{"compound": "Sc12Co6Ge", "space_group": "Im-3", "method": "r²SCAN + spin-orbit coupling", "orbital magnetic moment of scandium with spins along the a axis [μ_B]": -0.002, "orbital magnetic moment of cobalt with spins along the a axis [μ_B]": 0.028}
{"compound": "MnRhCuSn", "space_group": "F-43m", "method": "r²SCAN + spin-orbit coupling", "orbital magnetic moment of manganese with spins along the a axis [μ_B]": 0.012, "orbital magnetic moment of copper with spins along the a axis [μ_B]": 0.002}
{"compound": "Nb2Fe3Ir", "space_group": "P6_3/mmc", "method": "r²SCAN + spin-orbit coupling", "μ_orb of Fe (spins ∥ c) [μ_B]": 0.066, "orbital magnetic moment of iron with spins along the a axis [μ_B]": 0.085}
{"compound": "Ni4Pt3", "space_group": "R3", "method": "r²SCAN + spin-orbit coupling", "orbital magnetic moment of platinum with spins along the a axis [μ_B]": 0.089}